## barium metaniobate in Pbam, No. 55
DFT (r2SCAN) results
phonon MFP at 50% of cumulative κ_L at room temperature from the Boltzmann transport equation with r2SCAN: 5.3 nm
four-phonon contribution to the total scattering rate of heat-carrying phonons at room temperature (BTE, r2SCAN): 8.4 %

## AlInAs₂ (100) [zincblende (110)] deposited on cuprous oxide (110)
r2SCAN+rVV10 results
work of separation: 1.66 J/m²
minimum atom–atom distance between film and substrate: 1.75 angstrom
dipole potential step across the interface: 0.65 eV

## Cd5TeS4 in R3m
HSE06 with spin–orbit coupling results
σ/τ (undoped, 300 K): 0.0027 ×10¹⁸ per Ω m s
σ/τ (undoped, 600 K): 0.12 ×10¹⁸ per Ω m s
σ/τ (undoped, 900 K): 0.53 ×10¹⁸ per Ω m s

## BaLaZnRuO6 in P1
r2SCAN shifted to the HSE06 gap results
refractive index at 8° from [001] at a wavelength of 589 nm: 2.51
refractive index at 589 nm in a direction 20° from the b axis: 2.53
refractive index n at 56° from [100] (λ = 589 nm): 2.56

## dolomite-type MgSn(BO₃)₂
DFT (r2SCAN) results
mean Bader atomic volume of magnesium: 4.8 Å^3
mean Bader atomic volume of tin: 9.7 Å^3
mean Bader atomic volume of boron: 1.5 Å^3
mean Bader atomic volume of oxygen: 13.1 Å^3

## Ba2FeGa in R3m
hybrid DFT (HSE06) results
max. atomic spin moment m_s: 2.930 μ_B

## VPd2Ni in P4/mmm, on the lattice of VPd2Au
PBEsol+DMFT results
maximum long-time d-shell magnetic moment in the paramagnetic phase: 1.187 μ_B
largest instantaneous d-shell magnetic moment: 2.299 μ_B

## YPd₂Al in P6₃/mmc, No. 194, at p = 9 GPa
DFT-LDA results
density of electronic states g(E) within roughly 0.2 eV on either side of the Fermi level: 0.538 states/eV per atom

## NaGaCr2O8 in C2/m, at 300 K
DFT (r2SCAN) results
50% quantile of the κ_L-weighted phonon frequency distribution for a 100 nm grain size: 74 cm⁻¹
90% quantile of the κ_L-weighted phonon frequency distribution for a 100 nm grain size: 267 cm⁻¹

## La₂YScTe₄ in P2/m, No. 10
r2SCAN+rVV10 results
Fermi-level density of states: 0.64 per eV per atom

## MgPbS2 in R-3m
DFT (PBEsol) results
elastic-constant Debye temperature T_D: 298.2 K

## Mg₄ZnSe₅ in R3m, No. 160
hybrid DFT (HSE06) results
calculated min. direct gap: 2.978 eV

## Ac2CuSbS5 in Cmc21
DFT (r2SCAN) results
magnitude of e²qQ/h at the Sb site: 167 MHz
highest-frequency Sb NQR line: 49.3 MHz

## stannite CuZn₂InS₄, vacant sulfur site (VS)
r2SCAN with HSE06 band edges results
remark: further charges may be stable
zero-phonon line (ZPL) for electron capture at q = +2: 1.46 eV
relaxation energy for electron capture in charge state +2: 1.37 eV
average phonon energy for electron capture in charge state +2: 15 meV
lower-bound estimate of the Huang–Rhys parameter S for electron trapping in charge state +2: 88.8
classical ΔE_b for nonradiative electron capture at charge +2: 0.00 eV

## zirconium silicate (110) deposited on rubidium azide (101)
r2SCAN+rVV10 results
work of separation: 0.809 J/m²
minimum atom–atom distance between film and substrate: 2.34 angstrom
dipole potential step across the interface: 1.25 eV

## Sr₃Co₂TiO₉ in C2, No. 5
r2SCAN+U results
C11: 270 GPa
C12: 82.8 GPa
C13: 74.8 GPa
C22: 227 GPa
C23: 63.1 GPa
C33: 280 GPa

## AuGeSe₃ in C2/m, No. 12
r2SCAN+rVV10 results
worst-axis ρ_0λ: 309 ×10⁻¹⁶ Ω m²

## LiScPb₂O₆ in R3, No. 146
DFT (r2SCAN) results
remark: doubtful
hole effective mass (harmonic mean over directions): 2.767 m₀

## manganese aluminum (101) surface in P4/mmm, No. 123, d_slab = 12.8 Å
hybrid DFT (HSE06) results
remark: doubtful
workfunction: 4.68 eV

## tungsten(VI) oxide in Pbcm, No. 57
r2SCAN with spin–orbit coupling results
intrinsic thermopower at 900 K: -618 uV/K

## NdTa₃O₉ in P2₁/m, No. 11
DFT (r2SCAN) results
energy spacing of the two uppermost valence bands: 0.00 eV

## low quartz (silica), nitrogen–copper complex (N_O–Cuᵢ)
hybrid DFT (HSE06) results
remark: shallow levels aren't counted
highest charge state in which the defect is stable: 2 e

## RuSbAs in Pmn2₁, No. 31
DFT (r2SCAN) results
DOS effective mass m_d* of the conduction band: 1.4 m₀
electron effective density of states (Nc) at room temperature: 4.2e+19 cm⁻³
energy of the next conduction band above the lowest one: 0.47 eV
m_h: 0.85 m₀
DOS effective mass m*_DOS (holes): 2.0 m₀
effective density of states at the valence band edge at room temperature: 7.3e+19 cm⁻³

## TaNi4Ga in C2/m
DFT (r2SCAN) results
C11: 357 GPa
C12: 169 GPa
C13: 118 GPa
C22: 335 GPa
C23: 142 GPa
C33: 378 GPa